First-principles data

At the r2SCAN+rVV10 level, I-copper tungsten selenide shows an averaged Cu self-IFC of 99 N/m, an averaged W self-IFC of 439 N/m and an averaged Se self-IFC of 158 N/m.